Calculated properties

Crystal; Symmetry; Method; Result
Sc5AgGa4; P4/mmm; r²SCAN; "colour CIELAB (L*) 80; colour CIELAB (a*) -1; colour CIELAB (b*) 2; colour CIELAB (C*) 2"
MnPt₄Ta₂V; Cmmm, no. 65; r²SCAN; lowest optical phonon at the zone centre (negative if imaginary) 93.12 cm⁻¹